First-principles data

Q: What does r2SCAN+D4 give for Bi$_{2}$O$_{2}$Se (P$\bar{3}$m1, No. 164)?
A: The total spin moment is 0.00 μB/formula unit.

Q: What does r²SCAN give for CuGaCr$_{4}$Se$_{8}$ (F$\bar{4}$3m, No. 216)?
A: The total spin moment is 12.00 μB/formula unit.